AcOF [F-43m, no. 216] was studied in r2SCAN, where its aa component of the lattice thermal conductivity tensor at 300 K (BTE with r2SCAN force constants) equals 12.19 W m⁻¹ K⁻¹, its κ_lat,b (300 K, BTE, r2SCAN) equals 12.19 W m⁻¹ K⁻¹, its c-axis lattice thermal conductivity at 300 K from the Boltzmann transport equation with r2SCAN equals 12.19 W m⁻¹ K⁻¹, its MFP below which phonons contribute 50% of κ_lat at 300 K (r²SCAN, BTE) equals 50.3 nm, its direction-averaged phonon thermal conductivity of the isotopically pure crystal at 300 K from the Boltzmann transport equation with r2SCAN equals 12.19 W m⁻¹ K⁻¹ and its four-phonon contribution to the total scattering rate of heat-carrying phonons at 300 K (BTE, r2SCAN) equals 6.0 %. Measurements on YTaO4 (phase not stated) find an optical gap of 5.2 eV (luminescence excitation spectrum). YTaO4 [P2_1/c, no. 14] was studied in HSE06, where its calculated bandgap energy equals 5.4 eV. Within r2SCAN, K2Sr2TeO6 [C2/m, no. 12] is found to have a first-neighbor distance r(Te–O) of 1.95 Å, a first-neighbor distance r(Sr–O) of 2.48 Å and a first-neighbor distance r(K–O) of 2.70 Å. C12H20N10O6Zn [P-1, no. 2] was studied in r2SCAN+rVV10, where its rigidity modulus equals 7.3 GPa, its modulus of elasticity in tension equals 20.0 GPa, its Poisson's ratio σ equals 0.36, its mass per unit volume equals 1.70 g/cc, its K equals 15.0 GPa and its A^U equals 12. Within r2SCAN+U, BaCo(SeO3)2 [Pnma, no. 62] is found to have a single-crystal elastic constant C44 of 26.7 GPa, a single-crystal elastic constant C55 of 30.8 GPa and a single-crystal elastic constant C66 of 32.9 GPa. Within r2SCAN, Hf2AuC [P6_3/mmc, no. 194] (remark: metallic, and in good metals electrons carry most of the heat) is found to have a ratio of bulk to shear moduli (K/G) of 2.64, a compressional wave velocity of 4.21 km s⁻¹, a transverse sound velocity of 2.11 km s⁻¹, an average speed of sound of 2.37 km s⁻¹, a Debye temperature of 278 K and a κph,min of 0.73 W m⁻¹ K⁻¹. Within HSE06, Nb2S [C2/m, no. 12] is found to have a calculated bandgap energy of 0.0 eV. Ag2Bi2Al2S3Cl8 [P-62c] was studied in r2SCAN+rVV10, where its in-plane (ab) hole effective mass equals 0.43 m_0. KEr(NH2)4 [C2/c] was studied in r2SCAN (remark: 4f levels left out), where its hull distance equals 0.0 meV atom⁻¹ and its mass per unit volume equals 2.99 g/cc. Cs2CaCe2Se6 [C2/m] was studied in r2SCAN+rVV10, where its single-crystal elastic constant C11 equals 56.9 GPa, its single-crystal elastic constant C12 equals 18.7 GPa, its single-crystal elastic constant C13 equals 16.6 GPa, its single-crystal elastic constant C22 equals 52.9 GPa, its single-crystal elastic constant C23 equals 14.9 GPa and its single-crystal elastic constant C33 equals 45.9 GPa. Within r2SCAN+DMFT at 600 K with a fixed double counting, Zr3TiO [Pm-3m, no. 221] is found to have a minimum of the magnetic-ion character at the VBM and at the CBM (DMFT, 0 if gapless or if the gap is set by a wide band) of 0.00 %. Ca2AgCuS2F2 [P-4m2] (on the lattice of Sr2AgCuS2F2) was studied in PBEsol, where its median energy of optical excitations equals 4.973 eV.